{"compound": "manganese dioxide", "space_group": "I4/m", "method": "spin-polarised G0W0 from HSE06 (with PBEsol+U's spin-orbit coupling added)", "CBM spin splitting (G0W0+SOC, HSE06 starting point) [eV]": 0.00, "Eg (HSE06+G0W0+SOC) [eV]": 3.22, "energy of the lowest unoccupied d state above the CBM (G0W0 on HSE06, with SOC) [eV]": 0.00}